Computed values

Compound; Symmetry; Case; Method; Remark; Result
Gd2GeO5; Pnma, #62; at 300 K; r²SCAN; -; "κ_lat 6.4 W m⁻¹ K⁻¹; lattice thermal conductivity without isotope scattering 6.5 W m⁻¹ K⁻¹; κ_ph with boundary scattering for 100 nm grains 3.5 W m⁻¹ K⁻¹; lattice heat diffusivity 2.7 mm²/s; isochoric volumetric heat capacity 2.39 MJ/(m³ K); anharmonic phonon line width in % of frequency (heat-capacity-weighted average) 2.5"
AlTaB4; P6/mmm, #191; -; r²SCAN; -; theoretical band-gap energy (incl. SOC) 0.00 eV
CoHfP; Pnma, #62; holes; r²SCAN + SOC; The undoped crystal's own electrons and holes change the coefficient by 10 μV/K or more up to 10²¹ per cm³ at 300 K, up to 10²¹ at 600 K and up to 10²¹ at 900 K, and the second set's often at heavier doping and lower temperature too. Those values, of which some even have their sign reversed, hang on the overlap, and on giving electrons and holes the same relaxation time. r2SCAN can close a real gap. HSE06 gives these bands no gap; "thermopower S with 1e+18 carriers/cm³ at 600 K -34 μV/K; thermopower S with 1e+19 carriers/cm³ at 600 K -33 μV/K; thermopower S with 1e+20 carriers/cm³ at 600 K -25 μV/K; thermopower S with 1e+21 carriers/cm³ at 600 K 44 μV/K"
OsLa6NaI12; R-3, #148; (11-20) surface plane, top layer I, then I; r²SCAN+rVV10; -; E_surf 0.20 J m-2
NbHf2B2; P4/mbm, #127; -; r²SCAN; -; "single-crystal elastic constant C11 353 GPa; single-crystal elastic constant C12 111 GPa; single-crystal elastic constant C13 114 GPa; single-crystal elastic constant C33 324 GPa; single-crystal elastic constant C44 138 GPa; single-crystal elastic constant C66 109 GPa"
AlYSr2O5; Fmmm, #69; -; r²SCAN; -; average volume per atom 13.4 Å^3/atom
Sn6Au4K; Fddd, #70; -; r²SCAN; -; B_0 63 GPa
α-Tb2S3; -; point defect Hf_Tb, site 4c at 0.01 0.25 0.19; r²SCAN with HSE06 band edges; 4f levels left out; "donor level (+1/0) above E_v 1.30 eV; donor level (+1/0) below E_c 0.02 eV"
HoNaP2O7; P2_1/c, #14; at 300 K; r²SCAN; -; "phononic part of the thermal conductivity for heat flow along the crystallographic a axis 1.1 W m⁻¹ K⁻¹; phonon thermal conductivity along b 1.2 W m⁻¹ K⁻¹; c-axis phonon thermal conductivity k_ph 1.4 W m⁻¹ K⁻¹"
GaCoLa2O6; R-3, #148; -; r²SCAN + SOC; -; "SOC-induced valence-band spin splitting 0.00 meV; VB spin-splitting coefficient α 0.00 eV Å; spin splitting of the conduction band 0.00 meV; spin-splitting coefficient α_CB 0.00 eV Å"
Ba5CaTe6; C2/m; -; r²SCAN and r²SCAN+rVV10; -; "clamped-ion dielectric permittivity ε(∞) 5.49; ionic contribution to the dielectric constant 6.28; refr. index 2.34; optical birefringence 0.002; below-bandgap Fresnel reflectance 0.161; electronic contribution to the polarizability 70.9 Å³ per formula unit"
Ag2Pd4Ni; Cmmm, #65; -; r²SCAN; -; "plasma frequency ω_p 6.15 eV; rms band velocity at the Fermi level 6.51 ×10⁵ m/s; bulk resistivity × electron mean free path 9.72 ×10⁻¹⁶ Ω m²; ω_p,min 5.33 eV; largest principal plasma frequency 6.52 eV; ρλ product along the best axis 8.26 ×10⁻¹⁶ Ω m²"
Mo3Ru4Al; Cmmm; -; SevenNet-0 (machine-learned potential); -; average volume per atom 14.8 Å^3/atom
witherite (BaCO3); Pnma; (001) surface, ending in Ba over O, from the bulk band edges; HSE; -; surface ionization energy 5.49 eV
TiTa3C4; R-3m, #166; (11-20) surface plane, 7.8 Å film; optPBE-vdW; doubtful: it includes the strain energy of another functional's geometry; E_surf 3.51 J m-2
AuCu6Si; Amm2, #38; -; r²SCAN; -; theoretical band-gap energy (incl. SOC) 0.00 eV